Calculated properties

Ag2In2SeS3 in C2 was studied in PET-OMat-S (machine-learned potential), where its cell volume V equals 417.4 Å³ and its number of formula units Z equals 2.

YCo2Cu in R3m, rhombohedral was studied in r2SCAN meta-GGA, where its volume of the conventional unit cell (hexagonal axes, 12 atoms) equals 197.4 Å³.

Within DFT (PBEsol), AgZnCdGaTe4 in Pm, monoclinic is found to have a unit cell volume of 244.1 Å³ and a number of formula units Z of 1.

SrMnF6 in R-3m, rhombohedral was studied in r2SCAN meta-GGA, where its unit cell volume (hexagonal axes, Z = 3) equals 296.6 Å³.

Within vdW-DF2, Ca2Pd3Pt3Al4 in Cmmm is found to have a unit cell volume of 463.4 Å³, a number of atoms in the cell of 24 and a volume per atom of 19.31 Å³.

Within HSE06 hybrid DFT, NbWSbP in Imm2, orthorhombic is found to have a unit cell volume of 140.3 Å³ and a number of atoms in the cell of 8.

Ga4NPAs2 in Pmm2, orthorhombic was studied in GFN1-xTB (tight binding) (remark: doubtful: it relaxed to a cell whose proportions differ from the given one's by over 8%), where its unit cell volume (Z = 1) equals 211.0 Å³ and its volume per atom equals 26.37 Å³.

Tl3MnO4 in P63, hexagonal was studied in r2SCAN+U, where its volume of the unit cell equals 335.4 Å³, its number of atoms in the cell equals 16 and its volume per atom equals 20.96 Å³.